First-principles data

DFT-r2SCAN predicts that TcSn4Ti15O40 [P-1, #2] has a total magnetic moment of 0.00 μB/formula unit.
DFT-r2SCAN gives Pd2AuGaO5 [P-1] a total magnetic moment of 0.00 μB/formula unit.